{"formula": "Cs3NaCu2Cl6", "sg": "P-3m1", "xc": "r2SCAN+rVV10", "ab-plane effective electron mass [m₀]": 0.59, "electron effective mass along c [m₀]": 0.68}
{"formula": "C10H14O3S2", "sg": "P21", "xc": "r2SCAN+rVV10", "m_n* at 6° to the bc-plane normal [m₀]": 3.2, "electron effective mass along the b axis [m₀]": 9.5, "m_e* (6° from [001]) [m₀]": 11}
{"formula": "C₁₀H₂₀N₂O₈", "sg": "Pc, no. 7", "xc": "r2SCAN+rVV10", "electron effective mass along the b axis [m₀]": 3.6, "m_e* (6° from [001]) [m₀]": 17}
{"formula": "ReCdSr₂O₆", "sg": "C2/m, no. 12", "xc": "r2SCAN meta-GGA", "effective electron mass at 17° to the ab-plane normal [m₀]": 2.3, "electron effective mass along the b axis [m₀]": 2.5, "electron effective mass along a direction 17° from [100] [m₀]": 4.5}
{"formula": "Mo₂ScO₇F", "sg": "P2/c, no. 13", "xc": "r2SCAN meta-GGA", "electron effective mass along an axis tilted 12 degrees from [101̄] [m₀]": 0.84, "m_n* at 32° to the bc-plane normal [m₀]": 1.2}
{"formula": "POBr₃", "sg": "Pnma, no. 62", "xc": "r2SCAN+rVV10", "electron effective mass along the b axis [m₀]": 0.92, "electron effective mass along c [m₀]": 1.2, "electron effective mass along [100] [m₀]": 2.6}
{"formula": "ZrAg₂KF₈", "sg": "P1̄, no. 2", "xc": "r2SCAN meta-GGA", "electron effective mass along an axis tilted 15 degrees from [101] [m₀]": 12, "conduction-band effective mass 15° off the ac-plane normal [m₀]": 40}
{"formula": "rhodochrosite (MnCO₃)", "xc": "r2SCAN+U", "ab-plane effective electron mass [m₀]": 1.2, "electron effective mass along c [m₀]": 3.6}
{"formula": "C5H3ClCuNS", "sg": "P21/c", "xc": "r2SCAN+rVV10", "electron effective mass along a direction 13° from [100] [m₀]": 2.7, "electron effective mass along the b axis [m₀]": 2.9, "effective electron mass at 13° to the ab-plane normal [m₀]": 13}
{"formula": "SrMgSn(PO4)2", "sg": "P-1", "xc": "r2SCAN meta-GGA", "electron effective mass along a direction 5° from [100] [m₀]": 0.88, "effective mass of electrons at an angle of 8° to the crystallographic b axis [m₀]": 8.7, "effective electron mass at 7° to the ab-plane normal [m₀]": 28}
{"formula": "La₂LiHO₃", "sg": "Immm, no. 71", "xc": "r2SCAN meta-GGA", "electron effective mass along [100] [m₀]": 0.54, "electron effective mass along the b axis [m₀]": 0.63, "electron effective mass along c [m₀]": 1.9}
{"formula": "FeGd₃O₆", "sg": "Cmc2₁, no. 36", "xc": "r2SCAN+U", "electron effective mass along c [m₀]": 7.1, "electron effective mass along [100] [m₀]": 10, "electron effective mass along the b axis [m₀]": 28}
{"formula": "La₅NaSe₈", "sg": "I4̄, no. 82", "xc": "r2SCAN+rVV10", "ab-plane effective electron mass [m₀]": 0.67, "electron effective mass along c [m₀]": 1.1}
{"formula": "TaRuBaO₆", "sg": "P312, no. 149", "xc": "r2SCAN meta-GGA", "ab-plane effective electron mass [m₀]": 7.1, "electron effective mass along c [m₀]": 5.6}
{"formula": "Nb₂TmRb₃O₈", "sg": "P3̄m1, no. 164", "xc": "r2SCAN meta-GGA", "ab-plane effective electron mass [m₀]": 0.92, "electron effective mass along c [m₀]": 2.1}
{"formula": "Co₆OF₁₁", "sg": "C2, no. 5", "xc": "r2SCAN+U", "electron effective mass along the b axis [m₀]": 4.7}
{"formula": "ZnKBP₂O₈", "sg": "C2/c, no. 15", "xc": "r2SCAN meta-GGA", "electron effective mass along an axis tilted 15 degrees from [101̄] [m₀]": 0.58, "electron effective mass along an axis tilted 7 degrees from [101] [m₀]": 0.62, "electron effective mass along the b axis [m₀]": 0.63}
{"formula": "VC₁₀N₂H₈F₃", "sg": "I222, no. 23", "xc": "r2SCAN+rVV10", "electron effective mass along [100] [m₀]": 4.8, "electron effective mass along c [m₀]": 32}
{"formula": "MgGaBr3", "sg": "Pnma", "xc": "r2SCAN+rVV10", "electron effective mass along the b axis [m₀]": 0.57, "electron effective mass along [100] [m₀]": 0.59, "electron effective mass along c [m₀]": 16}
{"formula": "MnBi₂Cs₂S₅", "sg": "Pnma, no. 62", "xc": "r2SCAN+rVV10", "electron effective mass along c [m₀]": 0.26, "electron effective mass along the b axis [m₀]": 0.73}
{"formula": "ZnCaSrSbAs", "sg": "Cmc2₁, no. 36", "xc": "r2SCAN+rVV10", "electron effective mass along [100] [m₀]": 0.15, "electron effective mass along c [m₀]": 0.77, "electron effective mass along the b axis [m₀]": 1.1}
{"formula": "TaLiSe₃", "sg": "C2, no. 5", "xc": "r2SCAN meta-GGA", "electron effective mass along the b axis [m₀]": 0.32, "effective electron mass at 30° to the ab-plane normal [m₀]": 2.0, "electron effective mass along an axis tilted 7 degrees from [101̄] [m₀]": 4.4}
{"formula": "Ba5H(BO3)3", "sg": "C2221", "xc": "r2SCAN meta-GGA", "electron effective mass along c [m₀]": 1.0, "electron effective mass along [100] [m₀]": 2.1, "electron effective mass along the b axis [m₀]": 17}
{"formula": "Tl5BrF4", "sg": "C2/m", "xc": "r2SCAN+rVV10", "electron effective mass along the b axis [m₀]": 0.27, "electron effective mass along an axis tilted 14 degrees from [101] [m₀]": 0.29, "effective mass of electrons in the [101̄] direction [m₀]": 0.46}